Co3Pd2BiAs in Fd-3m
functional: DFT (PBE)
unit cell volume (112 atoms): 1720 Å³
volume per atom: 15.36 Å³

Ti4GaAs in I422
functional: r2SCAN meta-GGA
unit cell volume: 193.3 Å³
number of formula units Z: 2
volume per atom: 16.11 Å³

Ru7Al in Fm-3m
functional: DFT (PBEsol)
unit cell volume: 430.1 Å³
number of atoms in the cell: 32

GaSiO3 in I41/a
functional: r2SCAN meta-GGA
unit cell volume (160 atoms): 2515 Å³

cobalt monogermanide in Pnma
functional: r2SCAN meta-GGA
unit cell volume (Z = 4): 104.4 Å³

Al3As2Sb in I-4m2
functional: SevenNet-l3i5 (machine-learned potential)
unit cell volume: 311.9 Å³
number of atoms in the cell: 12
volume per atom: 25.99 Å³

RbAgCrO3 in Pnma
functional: PBE+U
unit cell volume (24 atoms): 381.1 Å³
volume per atom: 15.88 Å³

CuAlSnSe4 in I-4
functional: rVV10
unit cell volume (14 atoms): 359.5 Å³

Bi8Mo7Se14S12 in R3
functional: r2SCAN+rVV10
unit cell volume (hexagonal axes): 3049 Å³
number of formula units Z: 3

beta-cobalt
functional: DFT-LDA
unit cell volume (4 atoms): 40.74 Å³

BaTe2 in I4/mmm
functional: DFT (PBE)
unit cell volume (6 atoms): 259.4 Å³
volume per atom: 43.24 Å³

Bi2InSbTe6 in Pm
functional: PBE+D3(BJ)
unit cell volume (10 atoms): 322.8 Å³

MgIn3SnP5 in Cm
functional: r2SCAN+rVV10
unit cell volume: 504.8 Å³
number of atoms in the cell: 20

ordered AgGaS0.5Te1.5 in C2
functional: r2SCAN meta-GGA
unit cell volume (16 atoms): 450.2 Å³

TiNb4Mo5 in P4/mmm
functional: r2SCAN meta-GGA
unit cell volume: 165.1 Å³
number of formula units Z: 1
volume per atom: 16.51 Å³

CaZnF4 in Cmmm
functional: vdW-DF-cx
unit cell volume (Z = 2): 166.6 Å³

CsHO in Cmc21
functional: r2SCAN meta-GGA
unit cell volume: 222.5 Å³
number of formula units Z: 4

Ruddlesden-Popper Ba2ZrO4 in I4/mmm
functional: HSE06+D3
unit cell volume: 228.5 Å³
number of formula units Z: 2

C26H16Te2 in P21/c
functional: rVV10
unit cell volume: 952.4 Å³
number of formula units Z: 2

Ti2Ag3 in C2/m
functional: SOGGA
unit cell volume: 163.4 Å³
number of formula units Z: 2
volume per atom: 16.34 Å³

RbAg2H3 in Immm
functional: r2SCAN+D4
unit cell volume: 177.1 Å³
number of formula units Z: 2

InAl2B5N8 in P3m1
functional: r2SCAN+D3(BJ)-ATM
unit cell volume (16 atoms): 177.1 Å³

Ga5AlAs6 in C222
functional: MACE-MPA-0 (machine-learned potential)
unit cell volume: 566.3 Å³
number of formula units Z: 2
volume per atom: 23.59 Å³

BaHBrCl in Pm
functional: SevenNet-l3i5 (machine-learned potential)
unit cell volume (Z = 2): 224.6 Å³